With r²SCAN with HSE06 band edges, we obtain for K_Er in Er1 K1 O2 (#166) (remark: further charges may be stable) an emission bandwidth at 300 K for electron capture by a center of charge -1 of 0.61 eV.
With DFT-r2SCAN, we obtain for Ca1 In2 N2 Zn1 (#74) a ρ of 5.968 g/cm^3, a nearest-neighbor distance averaged over all atoms of 2.109 angstrom, an a-axis lattice constant of 4.917 angstrom, a cell parameter along the b axis of 4.935 angstrom, a unit-cell edge length c of 16.66 angstrom and a mean Ca–neighbor distance (5 nearest neighbors) of 2.442 angstrom.